DFT results

tetragonal LaBa4S5 in I4/m, tetragonal by r²SCAN+rVV10 → ωp 2.47 eV, root-mean-square Fermi velocity 5.24 ×10⁵ m/s, ρ0λ product 43.1 ×10⁻¹⁶ Ω m², ωp,min 2.35 eV, Drude plasma energy (maximum over directions) 2.69 eV, ρ × λ (best axis) 36.8 ×10⁻¹⁶ Ω m²
tetragonal InPd4Hf3 in P4/mmm, tetragonal by r²SCAN → ωp 4.35 eV, root-mean-square Fermi velocity 4.34 ×10⁵ m/s, ρ0λ product 12.1 ×10⁻¹⁶ Ω m², ωp,min 4.01 eV, Drude plasma energy (maximum over directions) 4.96 eV, ρ × λ (best axis) 9.30 ×10⁻¹⁶ Ω m²
orthorhombic PtCa2Si3 in Fmmm, orthorhombic by r²SCAN → ωp 3.20 eV, root-mean-square Fermi velocity 4.95 ×10⁵ m/s, ρ0λ product 25.0 ×10⁻¹⁶ Ω m², ωp,min 2.16 eV, Drude plasma energy (maximum over directions) 3.77 eV, ρ × λ (best axis) 18.4 ×10⁻¹⁶ Ω m²
rhombohedral SnInTe2 in R-3m, rhombohedral by r²SCAN+rVV10 → ωp 4.70 eV, root-mean-square Fermi velocity 7.94 ×10⁵ m/s, ρ0λ product 19.0 ×10⁻¹⁶ Ω m², ωp,min 4.59 eV, Drude plasma energy (maximum over directions) 4.91 eV, ρ × λ (best axis) 17.5 ×10⁻¹⁶ Ω m²
La8PdAs3Te4 in R-3m by r²SCAN+rVV10 → ωp 1.92 eV, root-mean-square Fermi velocity 3.14 ×10⁵ m/s, ρ0λ product 48.3 ×10⁻¹⁶ Ω m², ωp,min 1.86 eV, Drude plasma energy (maximum over directions) 2.02 eV, ρ × λ (best axis) 43.3 ×10⁻¹⁶ Ω m²
trigonal Ta2CTe2 in P-3m1, trigonal by r²SCAN+rVV10 → ωp 2.63 eV, root-mean-square Fermi velocity 5.54 ×10⁵ m/s, ρ0λ product 41.7 ×10⁻¹⁶ Ω m², ωp,min 1.01 eV, Drude plasma energy (maximum over directions) 3.14 eV, ρ × λ (best axis) 29.9 ×10⁻¹⁶ Ω m²
rhombohedral Pa3CeSe8 in R-3m, rhombohedral by r²SCAN+rVV10 → ωp 0.79 eV, root-mean-square Fermi velocity 1.23 ×10⁵ m/s, ρ0λ product 116 ×10⁻¹⁶ Ω m², ωp,min 0.28 eV, Drude plasma energy (maximum over directions) 0.95 eV, ρ × λ (best axis) 82.4 ×10⁻¹⁶ Ω m²
tetragonal ZnNi6Co in P4/mmm, tetragonal by r²SCAN → ωp 5.47 eV, root-mean-square Fermi velocity 4.25 ×10⁵ m/s, ρ0λ product 9.18 ×10⁻¹⁶ Ω m², ωp,min 4.97 eV, Drude plasma energy (maximum over directions) 5.70 eV, ρ × λ (best axis) 8.17 ×10⁻¹⁶ Ω m²
orthorhombic Pd3La2P in Fmmm, orthorhombic by r²SCAN → ωp 2.22 eV, root-mean-square Fermi velocity 3.66 ×10⁵ m/s, ρ0λ product 40.1 ×10⁻¹⁶ Ω m², ωp,min 1.48 eV, Drude plasma energy (maximum over directions) 2.69 eV, ρ × λ (best axis) 29.3 ×10⁻¹⁶ Ω m²
hexagonal Zn3AuPt2Y3 in P-62m, hexagonal by r²SCAN → ωp 4.08 eV, root-mean-square Fermi velocity 4.47 ×10⁵ m/s, ρ0λ product 14.3 ×10⁻¹⁶ Ω m², ωp,min 3.24 eV, Drude plasma energy (maximum over directions) 5.38 eV, ρ × λ (best axis) 8.68 ×10⁻¹⁶ Ω m²
tetragonal Au2Pt in I4/mmm, tetragonal by r²SCAN → ωp 7.15 eV, root-mean-square Fermi velocity 9.02 ×10⁵ m/s, ρ0λ product 8.94 ×10⁻¹⁶ Ω m², ωp,min 6.73 eV, Drude plasma energy (maximum over directions) 7.35 eV, ρ × λ (best axis) 8.05 ×10⁻¹⁶ Ω m²
monoclinic PtLa6As2S3 in C2/m, monoclinic by r²SCAN+rVV10 → ωp 2.17 eV, root-mean-square Fermi velocity 2.87 ×10⁵ m/s, ρ0λ product 33.6 ×10⁻¹⁶ Ω m², ωp,min 1.61 eV, Drude plasma energy (maximum over directions) 2.59 eV, ρ × λ (best axis) 25.6 ×10⁻¹⁶ Ω m²
FeNiAu2 in P4mm by r²SCAN → ωp 6.55 eV, root-mean-square Fermi velocity 7.48 ×10⁵ m/s, ρ0λ product 10.7 ×10⁻¹⁶ Ω m², ωp,min 6.15 eV, Drude plasma energy (maximum over directions) 6.74 eV, ρ × λ (best axis) 9.79 ×10⁻¹⁶ Ω m²
YCuSn in P63mc by r²SCAN → ωp 1.92 eV, root-mean-square Fermi velocity 5.09 ×10⁵ m/s, ρ0λ product 76.2 ×10⁻¹⁶ Ω m², ωp,min 1.26 eV, Drude plasma energy (maximum over directions) 2.18 eV, ρ × λ (best axis) 61.7 ×10⁻¹⁶ Ω m²
monoclinic Mn4Se3S2 in C2/m, monoclinic by r²SCAN → ωp 2.50 eV, root-mean-square Fermi velocity 3.89 ×10⁵ m/s, ρ0λ product 32.7 ×10⁻¹⁶ Ω m², ωp,min 1.77 eV, Drude plasma energy (maximum over directions) 2.83 eV, ρ × λ (best axis) 25.0 ×10⁻¹⁶ Ω m²
Ir2TiGe in I4/mmm by r²SCAN → ωp 3.13 eV, root-mean-square Fermi velocity 6.24 ×10⁵ m/s, ρ0λ product 34.6 ×10⁻¹⁶ Ω m², ωp,min 2.19 eV, Drude plasma energy (maximum over directions) 4.45 eV, ρ × λ (best axis) 18.2 ×10⁻¹⁶ Ω m²
tetragonal Al2ZrSi in I-4m2, tetragonal by r²SCAN → ωp 2.73 eV, root-mean-square Fermi velocity 4.71 ×10⁵ m/s, ρ0λ product 34.3 ×10⁻¹⁶ Ω m², ωp,min 2.13 eV, Drude plasma energy (maximum over directions) 2.98 eV, ρ × λ (best axis) 30.5 ×10⁻¹⁶ Ω m²
Er2Pt in Pnma by r²SCAN → ωp 2.57 eV, root-mean-square Fermi velocity 2.67 ×10⁵ m/s, ρ0λ product 21.4 ×10⁻¹⁶ Ω m², ωp,min 1.83 eV, Drude plasma energy (maximum over directions) 3.15 eV, ρ × λ (best axis) 14.2 ×10⁻¹⁶ Ω m²
monoclinic Sn2In4Sr3 in C2/m, monoclinic by r²SCAN → ωp 1.70 eV, root-mean-square Fermi velocity 4.07 ×10⁵ m/s, ρ0λ product 75.1 ×10⁻¹⁶ Ω m², ωp,min 1.41 eV, Drude plasma energy (maximum over directions) 1.85 eV, ρ × λ (best axis) 65.2 ×10⁻¹⁶ Ω m²
hexagonal Ir3YB2 in P6/mmm, hexagonal by r²SCAN → ωp 4.37 eV, root-mean-square Fermi velocity 5.76 ×10⁵ m/s, ρ0λ product 15.7 ×10⁻¹⁶ Ω m², ωp,min 3.37 eV, Drude plasma energy (maximum over directions) 5.88 eV, ρ × λ (best axis) 9.03 ×10⁻¹⁶ Ω m²
orthorhombic Al3Ir2La in Cmcm, orthorhombic by r²SCAN → ωp 3.93 eV, root-mean-square Fermi velocity 5.17 ×10⁵ m/s, ρ0λ product 17.3 ×10⁻¹⁶ Ω m², ωp,min 3.56 eV, Drude plasma energy (maximum over directions) 4.12 eV, ρ × λ (best axis) 14.8 ×10⁻¹⁶ Ω m²
Sr2PdPt3Ga4 in P-4m2 by r²SCAN → ωp 4.40 eV, root-mean-square Fermi velocity 5.69 ×10⁵ m/s, ρ0λ product 15.3 ×10⁻¹⁶ Ω m², ωp,min 3.09 eV, Drude plasma energy (maximum over directions) 4.92 eV, ρ × λ (best axis) 11.9 ×10⁻¹⁶ Ω m²
orthorhombic AuCuLa2 in Amm2, orthorhombic by r²SCAN → ωp 3.58 eV, root-mean-square Fermi velocity 4.61 ×10⁵ m/s, ρ0λ product 18.5 ×10⁻¹⁶ Ω m², ωp,min 3.54 eV, Drude plasma energy (maximum over directions) 3.68 eV, ρ × λ (best axis) 16.8 ×10⁻¹⁶ Ω m²
hexagonal AlMn3C2 in P6_3/mmc, hexagonal by r²SCAN → ωp 2.89 eV, root-mean-square Fermi velocity 4.39 ×10⁵ m/s, ρ0λ product 27.5 ×10⁻¹⁶ Ω m², ωp,min 0.75 eV, Drude plasma energy (maximum over directions) 3.50 eV, ρ × λ (best axis) 18.8 ×10⁻¹⁶ Ω m²